Computed values

monoclinic LiAlSiGeO₆ (P2), +0.5% biaxial strain in the (010) plane | LAK | hole mass (harmonic mean over directions) 2.474 m_e | energy relative to the unstrained cell 0.227 meV/atom | mean in-plane stress, positive in tension 0.608 GPa
orthorhombic Rb₂ZrAs₂ (Ibam) | r2SCAN+rVV10 | field gradient Vzz (Rb) -3.19 ×10²¹ V/m² | field gradient's asymmetry (Rb) 0.86 | quadrupole coupling size (Rb) 10.3 MHz | highest NQR line (Rb) 5.75 MHz | field gradient Vzz (Zr) -10.1 ×10²¹ V/m² | field gradient's asymmetry (Zr) 0.16
tetragonal CuInGa₅ (P4/mmm) | r2SCAN | states at the Fermi level per eV per atom of its element (Cu 3d) 0.11 | states at the Fermi level per eV per atom of its element (In 5s) 0.11 | states at the Fermi level per eV per atom of its element (In 5p) 0.25 | states at the Fermi level per eV per atom of its element (Ga 4s) 0.11 | states at the Fermi level per eV per atom of its element (Ga 4p) 0.32
tetragonal Ca₃Al₂O₆ (I4/mmm) | r2SCAN | energy above hull 42 meV/atom | cohesive energy 6.02 eV/atom | density 3.56 g/cm³ [experiment: Ca3Al2O6 (Pa-3): density 3.038 g/cm³]
BaPt4As6 (C2/c) | r2SCAN | highest phonon frequency 284 cm-1 | mean phonon frequency 167 cm-1 | Debye temperature of the mean phonon frequency 321 K | widest phonon gap 9 cm-1 | zero point energy 31.1 meV/atom | isochoric specific heat at 298 K 0.189 J/(g K)
ScAlN2 (P4/nmm), at 4.5 GPa | PET-OMAD-S (machine-learned potential) (remark: without LO-TO splitting) | highest zone-center phonon 781 cm-1
Bi2ReO6 (Aea2) | r2SCAN | site moments (Re) 0.21 μB
orthorhombic Rb₂TlBaBr₅ (Cmc2₁) | r2SCAN+rVV10 | formation energy -1.9 eV/atom
NaPb2SbBr8 (P2/m) | r2SCAN+rVV10 | electron mass (at 10° from [10−1]) 0.56 m_e | electron mass (at 13° from [101]) 1.1 m_e | electron mass (along b) 6.5 m_e
α-NSe, at 0.5 GPa | MS1 | calculated smallest direct gap 2.076 eV
orthorhombic Pd₈NiPt (Cmmm) | PBEsol | mean distance from Pt to its 12 nearest neighbours 2.687 Å
SrAc3Fe4O12 (Amm2) | r2SCAN+U | volume 12 Å³/atom
orthorhombic CuMnVO₄ (Cmcm), (010) facet | r2SCAN | surface energy 0.5 J/m2
orthorhombic Sr₂PdAuGa₄ (Amm2) | r2SCAN | colour CIELAB (L*) 75 | colour CIELAB (a*) 9 | colour CIELAB (b*) -2 | colour CIELAB (C*) 9
orthorhombic EuZnIn (Imm2), +1.6% biaxial strain in the (001) plane, other dimensions held | HSE06 | calculated band gap 0.0 eV
rhombohedral DyNi₂Si (R3̄m) | r2SCAN | volume 16 Å³/atom
body-centered cubic Mo(110) on trigonal Si₃N₄(101̄0) | r2SCAN+rVV10 with HSE06 band edges (remark: this method failed a lab check: a barrier's change between two metals on one substrate) | electron barrier 3.61 eV | hole barrier 2.53 eV
tetragonal ScTa₂Al₄ (I4/mmm) | r2SCAN | mean Bader charge (Sc) 1.51 e | mean Bader charge (Ta) -0.32 e | mean Bader charge (Al) -0.22 e
tetragonal ordered Cd₀.₇₅Hg₀.₂₅Pt (I4/mmm) | HSE12 | density of states within about 0.2 eV of the Fermi level 0.175 states/eV per atom
monoclinic SiO₂ (Cc), +1.5% biaxial strain in the (001) plane | MACE-MPA-0 (machine-learned potential) | energy relative to the unstrained cell 1.444 meV/atom | mean in-plane stress, positive in tension 0.964 GPa
hexagonal ordered Sr₀.₅Ca₀.₅Ni₂Si (P6̄m2) | r2SCAN | bulk modulus 88 GPa
hexagonal Nb₃AsSe₃ (P6₃/m) | r2SCAN | unscreened plasma energy of free electrons 1.87 eV | least unscreened plasma energy over polarisations 1.46 eV | lowest plasmon 20.24 eV | sunlight absorbed by an opaque piece 57 % | daylight through a 10 nm film 36 % | width of hyperbolic range 0.00 eV
rosiaite-type PbSb₂O₆(101̄1) grown on rhombohedral MgB₉N(101̄1) | r2SCAN+rVV10 with HSE06 band edges | valence offset (film less substrate) -1.52 eV | conduction offset (film less substrate) -0.657 eV
Hg2SnBr2 (R-3m) | r2SCAN+rVV10 | hole mass (in the ab plane) 0.92 m_e | hole mass (along c) 0.20 m_e